Calculated properties

- PbSn2HgSe4 (space group Imma), Imma atomic arrangement with 62% mixed pairs: PET-OMat-S (machine-learned potential) polycrystalline shear modulus in the Voigt-Reuss-Hill approximation 14.93 GPa, isotropic Young's modulus in the Voigt–Reuss–Hill (VRH) scheme 40.60 GPa, max. Γ phonon freq. (computed cell) 158.1 cm^-1, ΔE vs. P2/m order 2.383 meV per atom, Poisson's ratio (Hill) 0.359, longitudinal sound speed in the polycrystalline material 3.071 km/s